Nb5Au2Si in I4/mcm / DFT-PBE / magnetic moment per formula unit: 0.00 μB
calcium hafnate in R3c / r2SCANh / magnetic moment per formula unit: 0.00 μB
Mg2 O3 Zn1 in P-3m1 / DFT-r2SCAN / magnetic moment per formula unit: 0.00 μB
Ga1 Mn1 Pt2 in P4/mmm / PBEsol+SOC (remark: not the ground state) / magnetic moment per formula unit: 4.12 μB
Cd2 N3 Ta1 in Cmc2_1 / r2SCANh / magnetic moment per formula unit: 0.00 μB
P4N4Cl8 in P-4 / r2SCAN+D4 / magnetic moment per formula unit: 0.00 μB
Nb5Pt3B in P63/mcm / DFT-PBE / magnetic moment per formula unit: 0.00 μB
Co4 Ga2 Mg1 W1 in P4/mmm / LAK (remark: another spin order may be lower) / magnetic moment per formula unit: 2.99 μB
K1 La1 Ru2 Se6 in P4/mmm / DFT-PBE (remark: another spin order may be lower) / magnetic moment per formula unit: 2.01 μB
Lu2CoGa4Ge2 in I4/mmm / DFT-r2SCAN / magnetic moment per formula unit: 0.00 μB
In5 S3 Sb3 in Pmm2 / r2SCAN+rVV10 / magnetic moment per formula unit: 0.00 μB
V2MnSn3Si3 in C2 / DFT-r2SCAN (remark: doubtful; another spin order may be lower) / magnetic moment per formula unit: 1.21 μB